DFT results

r2SCAN+U predicts that V2(HPO4)3(PO4) in P1 has a ΔE_hull of 46 meV atom⁻¹ and a mass per unit volume of 3.04 g/cc.
r2SCAN+rVV10 gives Fr2PdH4 in P4_2/mnm a ΔE_hull of 0.0 meV atom⁻¹, a mass per unit volume of 5.33 g/cc and an E_form (SOC) of -0.313 eV/atom.
r2SCAN+U predicts that Cr2F7 in Imma has a ΔE_hull of 26 meV atom⁻¹ and a mass per unit volume of 3.27 g/cc.
r2SCAN+U gives trivanadium heptoxide in C2/c a ΔE_hull of 1 meV atom⁻¹ and a mass per unit volume of 3.59 g/cc. Measurements on V3O7 (C2/c) find a density of 3.46 g/cm³ (single crystal, macroscopic density).
r2SCAN+rVV10 predicts that C18H14BrNO2S in P-1 has a ΔE_hull of 239 meV atom⁻¹, an E_coh of 5.12 eV/atom and a mass per unit volume of 1.69 g/cc.
r2SCAN gives K3ZnB5O10 in P2_1/c a ΔE_hull of 3 meV atom⁻¹, an E_coh of 5.78 eV/atom and a mass per unit volume of 2.61 g/cc.
r2SCAN+U predicts that Ni4Mo4O17(O2) in P1 has a ΔE_hull of 79 meV atom⁻¹ and a mass per unit volume of 3.76 g/cc.
r2SCAN+rVV10 gives C11H13CrNO5S in P-1 a ΔE_hull of 327 meV atom⁻¹, an E_coh of 4.72 eV/atom and a mass per unit volume of 1.67 g/cc.